Computed values

According to HSE06 with spin-orbit coupling where it matters, averaged at 300 K, over all directions, Cd2OSe (space group I-42d) has an average effective mass of holes with the HSE06 hybrid functional of 1.15 mₑ.
At the HSE06 with spin-orbit coupling where it matters, averaged at 300 K, over all directions level, zinc-blende ZnS (space group F-43m) shows an average effective mass of holes with the HSE06 hybrid functional of 0.87 mₑ. Experimentally, it has a hole mass of 0.59 m_e (zincblende, 300 K).